- La<sub>3</sub>Ni<sub>4</sub>Cu<sub>2</sub> [#12]: r²SCAN 46 component of the elastic stiffness tensor in Voigt notation 9.6 GPa
- Ca<sub>9</sub>Sn<sub>3</sub>O<sub>2</sub> [#164]: r²SCAN 11 component of the elastic stiffness tensor in Voigt notation 109 GPa, 12 component of the elastic stiffness tensor in Voigt notation 20.4 GPa, 13 component of the elastic stiffness tensor in Voigt notation 16.9 GPa, 33 component of the elastic stiffness tensor in Voigt notation 112 GPa, 44 component of the elastic stiffness tensor in Voigt notation 40.1 GPa, 14 component of the elastic stiffness tensor in Voigt notation -5.1 GPa
- TiV<sub>6</sub>Al<sub>2</sub> [#12]: r²SCAN 46 component of the elastic stiffness tensor in Voigt notation -21.2 GPa
- Zn<sub>5</sub>In<sub>2</sub>S<sub>8</sub> [#119]: r²SCAN 11 component of the elastic stiffness tensor in Voigt notation 105 GPa, 12 component of the elastic stiffness tensor in Voigt notation 24.4 GPa, 13 component of the elastic stiffness tensor in Voigt notation 48.0 GPa, 33 component of the elastic stiffness tensor in Voigt notation 83.1 GPa, 44 component of the elastic stiffness tensor in Voigt notation 40.1 GPa, 66 component of the elastic stiffness tensor in Voigt notation 16.8 GPa
- Ga<sub>3</sub>AsSe<sub>3</sub> [#8]: r²SCAN+rVV10 and r²SCAN 46 component of the elastic stiffness tensor in Voigt notation 5.5 GPa
- NiTeO<sub>4</sub> [#14]: r²SCAN+U 44 component of the elastic stiffness tensor in Voigt notation 140 GPa, 55 component of the elastic stiffness tensor in Voigt notation 104 GPa, 66 component of the elastic stiffness tensor in Voigt notation 129 GPa, 15 component of the elastic stiffness tensor in Voigt notation 34.0 GPa, 25 component of the elastic stiffness tensor in Voigt notation -25.9 GPa, 35 component of the elastic stiffness tensor in Voigt notation 22.5 GPa
- Li<sub>2</sub>In<sub>2</sub>GeS<sub>6</sub> [#9]: r²SCAN 44 component of the elastic stiffness tensor in Voigt notation 16.6 GPa, 55 component of the elastic stiffness tensor in Voigt notation 20.2 GPa, 66 component of the elastic stiffness tensor in Voigt notation 19.2 GPa, 15 component of the elastic stiffness tensor in Voigt notation -4.9 GPa, 25 component of the elastic stiffness tensor in Voigt notation -1.4 GPa, 35 component of the elastic stiffness tensor in Voigt notation -3.6 GPa
- TaMn<sub>2</sub>B<sub>4</sub> [#71]: r²SCAN 44 component of the elastic stiffness tensor in Voigt notation 217 GPa, 55 component of the elastic stiffness tensor in Voigt notation 206 GPa, 66 component of the elastic stiffness tensor in Voigt notation 240 GPa
- CaYPd4Ge2 [P-6m2]: r²SCAN 11 component of the elastic stiffness tensor in Voigt notation 179 GPa, 12 component of the elastic stiffness tensor in Voigt notation 95.4 GPa, 13 component of the elastic stiffness tensor in Voigt notation 56.2 GPa, 33 component of the elastic stiffness tensor in Voigt notation 107 GPa, 44 component of the elastic stiffness tensor in Voigt notation 36.5 GPa
- Ba<sub>2</sub>In<sub>2</sub>O<sub>5</sub> [#25]: r²SCAN 44 component of the elastic stiffness tensor in Voigt notation 42.8 GPa, 55 component of the elastic stiffness tensor in Voigt notation 53.2 GPa, 66 component of the elastic stiffness tensor in Voigt notation 59.1 GPa
- Ba<sub>3</sub>RuO<sub>6</sub> [#14]: r²SCAN 44 component of the elastic stiffness tensor in Voigt notation 15.1 GPa, 55 component of the elastic stiffness tensor in Voigt notation 18.9 GPa, 66 component of the elastic stiffness tensor in Voigt notation 38.5 GPa, 15 component of the elastic stiffness tensor in Voigt notation -12.1 GPa, 25 component of the elastic stiffness tensor in Voigt notation 14.2 GPa, 35 component of the elastic stiffness tensor in Voigt notation -10.8 GPa
- Zn<sub>3</sub>Ga [#221]: r²SCAN (remark: elastically unstable) 11 component of the elastic stiffness tensor in Voigt notation 152 GPa, 12 component of the elastic stiffness tensor in Voigt notation 47.3 GPa, 44 component of the elastic stiffness tensor in Voigt notation -7.2 GPa
- Rb<sub>2</sub>Pd(NO<sub>2</sub>)<sub>2</sub>Cl<sub>2</sub> [#64]: r²SCAN 11 component of the elastic stiffness tensor in Voigt notation 47.5 GPa, 12 component of the elastic stiffness tensor in Voigt notation 8.7 GPa, 13 component of the elastic stiffness tensor in Voigt notation 10.0 GPa, 22 component of the elastic stiffness tensor in Voigt notation 27.2 GPa, 23 component of the elastic stiffness tensor in Voigt notation 10.6 GPa, 33 component of the elastic stiffness tensor in Voigt notation 19.7 GPa
- CaB<sub>2</sub>S<sub>3</sub>O<sub>13</sub> [#11]: r²SCAN 46 component of the elastic stiffness tensor in Voigt notation 11.1 GPa
- VCr<sub>2</sub>C [#63]: r²SCAN 11 component of the elastic stiffness tensor in Voigt notation 519 GPa, 12 component of the elastic stiffness tensor in Voigt notation 202 GPa, 13 component of the elastic stiffness tensor in Voigt notation 202 GPa, 22 component of the elastic stiffness tensor in Voigt notation 436 GPa, 23 component of the elastic stiffness tensor in Voigt notation 230 GPa, 33 component of the elastic stiffness tensor in Voigt notation 496 GPa
- Pr2O3 [Ia-3]: r²SCAN 11 component of the elastic stiffness tensor in Voigt notation 181 GPa, 12 component of the elastic stiffness tensor in Voigt notation 102 GPa, 44 component of the elastic stiffness tensor in Voigt notation 57.7 GPa
- Ca<sub>2</sub>ZnPN [#11]: r²SCAN 44 component of the elastic stiffness tensor in Voigt notation 38.3 GPa, 55 component of the elastic stiffness tensor in Voigt notation 36.3 GPa, 66 component of the elastic stiffness tensor in Voigt notation 51.3 GPa, 15 component of the elastic stiffness tensor in Voigt notation 6.8 GPa, 25 component of the elastic stiffness tensor in Voigt notation 4.9 GPa, 35 component of the elastic stiffness tensor in Voigt notation 8.6 GPa
- Ba<sub>2</sub>EuCl<sub>7</sub> [#14]: r²SCAN+rVV10 44 component of the elastic stiffness tensor in Voigt notation 17.1 GPa, 55 component of the elastic stiffness tensor in Voigt notation 16.2 GPa, 66 component of the elastic stiffness tensor in Voigt notation 16.0 GPa, 15 component of the elastic stiffness tensor in Voigt notation 0.3 GPa, 25 component of the elastic stiffness tensor in Voigt notation -0.9 GPa, 35 component of the elastic stiffness tensor in Voigt notation 1.1 GPa
- BeCdSn2P4 [I-4]: r²SCAN 16 component of the elastic stiffness tensor in Voigt notation 0.1 GPa
- Ba<sub>4</sub>B<sub>2</sub>ON<sub>4</sub> [#64]: r²SCAN 11 component of the elastic stiffness tensor in Voigt notation 98.3 GPa, 12 component of the elastic stiffness tensor in Voigt notation 40.4 GPa, 13 component of the elastic stiffness tensor in Voigt notation 41.5 GPa, 22 component of the elastic stiffness tensor in Voigt notation 91.4 GPa, 23 component of the elastic stiffness tensor in Voigt notation 42.1 GPa, 33 component of the elastic stiffness tensor in Voigt notation 90.1 GPa
- Ba<sub>3</sub>In<sub>2</sub>F<sub>12</sub> [#127]: r²SCAN 11 component of the elastic stiffness tensor in Voigt notation 105 GPa, 12 component of the elastic stiffness tensor in Voigt notation 38.0 GPa, 13 component of the elastic stiffness tensor in Voigt notation 47.3 GPa, 33 component of the elastic stiffness tensor in Voigt notation 119 GPa, 44 component of the elastic stiffness tensor in Voigt notation 24.6 GPa, 66 component of the elastic stiffness tensor in Voigt notation 23.6 GPa
- NdPd2Si [Pnma, #62]: r²SCAN 44 component of the elastic stiffness tensor in Voigt notation 35.8 GPa, 55 component of the elastic stiffness tensor in Voigt notation 55.4 GPa, 66 component of the elastic stiffness tensor in Voigt notation 33.8 GPa
- InTaO<sub>4</sub> [#30]: r²SCAN 44 component of the elastic stiffness tensor in Voigt notation 74.2 GPa, 55 component of the elastic stiffness tensor in Voigt notation 62.4 GPa, 66 component of the elastic stiffness tensor in Voigt notation 98.8 GPa
- AlNb3(AsO4)6 [R3]: r²SCAN 11 component of the elastic stiffness tensor in Voigt notation 94.8 GPa, 12 component of the elastic stiffness tensor in Voigt notation 5.3 GPa, 13 component of the elastic stiffness tensor in Voigt notation 25.4 GPa, 33 component of the elastic stiffness tensor in Voigt notation 55.2 GPa, 44 component of the elastic stiffness tensor in Voigt notation 33.6 GPa, 14 component of the elastic stiffness tensor in Voigt notation -4.3 GPa